Computed values

When Eu3Zn2Sb3O14 (R-3m) is calculated with r²SCAN, the other spins edge below the valence band top is 0.30 eV and the other spins edge above the conduction band bottom is 2.33 eV. When magnesium zinc chromium oxide (Mg30ZnCrO32) (P4/mmm) is calculated with r2SCAN+U, the other spins edge below the valence band top is 3.31 eV and the other spins edge above the conduction band bottom is 0.12 eV. We ran r2SCAN+U on vanadium(III) metaphosphate (P212121) and found that its other spins edge below the valence band top is 2.02 eV and its other spins edge above the conduction band bottom is 1.28 eV. When CeBN2 (P-1) is calculated with r²SCAN, the other spins edge below the valence band top is 2.22 eV and the other spins edge above the conduction band bottom is 0.20 eV. We ran r2SCAN+U on Na2CaVO(PO4)2 (Pnma) and found that its other spins edge below the valence band top is 1.09 eV and its other spins edge above the conduction band bottom is 0.77 eV. We ran r²SCAN on cesium rubidium ruthenium fluoride (Cs2RbRuF6) (Fm-3m) and found that its other spins edge below the valence band top is 0.38 eV and its other spins edge above the conduction band bottom is 1.61 eV. We ran r2SCAN+U on rubidium potassium plutonium chloride (RbKPuCl6) (Cc) and found that its other spins edge below the valence band top is 0.39 eV and its other spins edge above the conduction band bottom is 1.06 eV. We ran r2SCAN+rVV10 on CeGdH2Br4 (P-6m2) and found that its other spins edge below the valence band top is 1.82 eV and its other spins edge above the conduction band bottom is 0.81 eV.